DFT results

| formula | space group | theory | result |
|---|---|---|---|
| anhydrite III (CaSO4) | P6422 | r²SCAN | powder SHG coefficient 0.00 pm/V; maximum SHG coefficient d for parallel pump and harmonic polarizations 0.00 pm/V |
| Cd4ZnTe5 | R3m | r²SCAN | powder SHG coefficient 56.6 pm/V; maximum SHG coefficient d for parallel pump and harmonic polarizations 85.6 pm/V; Miller coefficient 0.196 pm/V |
| Ba2YInSe5 | Cmc21 | r²SCAN | powder SHG coefficient 13.3 pm/V; maximum SHG coefficient d for parallel pump and harmonic polarizations 23.8 pm/V; Miller coefficient 0.101 pm/V |
| chalcopyrite AgAlSe2 | I-42d | r²SCAN | powder SHG coefficient 10.0 pm/V; maximum SHG coefficient d for parallel pump and harmonic polarizations 13.7 pm/V; Miller coefficient 0.075 pm/V |
| Ga5As2PS3 | Pmm2 | r²SCAN | powder SHG coefficient 28.8 pm/V; maximum SHG coefficient d for parallel pump and harmonic polarizations 40.8 pm/V; Miller coefficient 0.100 pm/V |
| AgAlGeSe4 | I-4 | r²SCAN | powder SHG coefficient 34.6 pm/V; maximum SHG coefficient d for parallel pump and harmonic polarizations 47.3 pm/V; Miller coefficient 0.152 pm/V |
| PbZrO4 | I41md | r²SCAN | powder SHG coefficient 1.56 pm/V; maximum SHG coefficient d for parallel pump and harmonic polarizations 2.43 pm/V; Miller coefficient 0.018 pm/V |
| C5H9N2O8Tb | C2221 | r²SCAN | powder SHG coefficient 0.24 pm/V; maximum SHG coefficient d for parallel pump and harmonic polarizations 0.33 pm/V; Miller coefficient 0.075 pm/V |